Calculated properties

With DFT-r2SCAN, we obtain for Sr2CuP2 (C2/m) an ε<sub>2</sub>^inter(0.5 eV) of 0.14, an ε<sub>2</sub>^inter(0.75 eV) of 0.29, an ε<sub>2</sub>^inter(1 eV) of 0.75, an ε<sub>2</sub>^inter(1.25 eV) of 2.8, an ε<sub>2</sub>^inter(1.5 eV) of 4.2 and an ε<sub>2</sub>^inter(2 eV) of 8.5.